1. Zr2FeNi9 [P4/mmm]: GGA-PBEsol unit-cell volume (12 atoms) 143.6 Å³
2. InAlTe2 [P63mc]: HSE unit-cell volume (8 atoms) 291.0 Å³
3. Sc2GeN [No. 194]: GGA-PBEsol unit-cell volume 119.8 Å³, number of atoms in the cell 8, volume per atom 14.98 Å³
4. Ti8CoIr7Rh8 [No. 3]: MACE-MPA-0 (machine-learned potential) unit-cell volume (Z = 1) 348.0 Å³, volume per atom 14.50 Å³